Calculated properties

When Ta(110) on Ca-ended CaTiO3(010) (orthorhombic perovskite structure) is calculated with r²SCAN+rVV10 (remark: this method failed a lab check: a work of adhesion's change between two substrates), the work of separation is 1.67 J m⁻², the work of adhesion (limited to the metal's work of cohesion) is 1.67 J m⁻² and the wetting angle is 115 degrees.